Computed values

| crystal | space group | case | theory | result | experiment |
|---|---|---|---|---|---|
| TaMn | Pm-3m | - | r2SCAN, harmonic | ratio of the lowest phonon gap's upper edge to its lower (1 if there is no gap) by r2SCAN 1; zero-point energy by r2SCAN 38.7 meV per atom; vibrational entropy at 298 K by r2SCAN 55.4 J/(mol K) | - |
| half-Heusler YNiBi | - | - | r2SCAN, harmonic | ratio of the lowest phonon gap's upper edge to its lower (1 if there is no gap) by r2SCAN 1.12; zero-point energy by r2SCAN 24.8 meV per atom; vibrational entropy at 298 K by r2SCAN 113.7 J/(mol K) | - |
| ZrSnO4 | P2/c | - | r2SCAN, harmonic | ratio of the lowest phonon gap's upper edge to its lower (1 if there is no gap) by r2SCAN 1; zero-point energy by r2SCAN 68.8 meV per atom; vibrational entropy at 298 K by r2SCAN 108.0 J/(mol K) | - |
| IrOs2Te6 | Pnma | element: Te | r2SCAN, harmonic | ratio of the lowest phonon gap's upper edge to its lower (1 if there is no gap) by r2SCAN 1; zero-point energy by r2SCAN 27.8 meV per atom; vibrational entropy at 298 K by r2SCAN 315.9 J/(mol K); mean frequency of Te's vibrations by r2SCAN 153 cm⁻¹; mean force constant of Te by r2SCAN 190 N/m; root-mean-square displacement of Te along one axis at 0 K by r2SCAN 0.0313 Å | - |
| AcNi2 | P6/mmm | - | r2SCAN, harmonic | ratio of the lowest phonon gap's upper edge to its lower (1 if there is no gap) by r2SCAN 1; zero-point energy by r2SCAN 22.7 meV per atom; vibrational entropy at 298 K by r2SCAN 123.6 J/(mol K) | - |
| GaGeSe | R-3m | - | r2SCAN+rVV10, harmonic | ratio of the lowest phonon gap's upper edge to its lower (1 if there is no gap) by r2SCAN 1.07; zero-point energy by r2SCAN 32.0 meV per atom; vibrational entropy at 298 K by r2SCAN 103.5 J/(mol K) | - |
| Zr3CuC | Cmcm | - | r2SCAN, harmonic | ratio of the lowest phonon gap's upper edge to its lower (1 if there is no gap) by r2SCAN 1.87; zero-point energy by r2SCAN 43.1 meV per atom; vibrational entropy at 298 K by r2SCAN 140.0 J/(mol K) | - |
| Zn16O15Se | Cm | - | r2SCAN, harmonic | ratio of the lowest phonon gap's upper edge to its lower (1 if there is no gap) by r2SCAN 1.39; zero-point energy by r2SCAN 56.4 meV per atom; vibrational entropy at 298 K by r2SCAN 736 J/(mol K) | - |
| orthorhombic perovskite YCoO3 | - | - | r2SCAN, harmonic | ratio of the lowest phonon gap's upper edge to its lower (1 if there is no gap) by r2SCAN 1.04; zero-point energy by r2SCAN 70.4 meV per atom; vibrational entropy at 298 K by r2SCAN 83.0 J/(mol K) | - |
| BaO3 | Aea2 | - | r2SCAN, harmonic | ratio of the lowest phonon gap's upper edge to its lower (1 if there is no gap) by r2SCAN 1.2; zero-point energy by r2SCAN 56.8 meV per atom; vibrational entropy at 298 K by r2SCAN 110.0 J/(mol K) | - |
| Pt2Sn | I4/mmm | - | r2SCAN, harmonic | ratio of the lowest phonon gap's upper edge to its lower (1 if there is no gap) by r2SCAN 1.08; zero-point energy by r2SCAN 22.6 meV per atom; vibrational entropy at 298 K by r2SCAN 124.2 J/(mol K) | - |
| h-MgO | P63/mmc | - | r2SCAN, harmonic | ratio of the lowest phonon gap's upper edge to its lower (1 if there is no gap) by r2SCAN 1; zero-point energy by r2SCAN 75.8 meV per atom; vibrational entropy at 298 K by r2SCAN 27.4 J/(mol K) | MgO (Fm-3m): standard entropy 26.95 J/(mol K) (298 K, microcrystal) |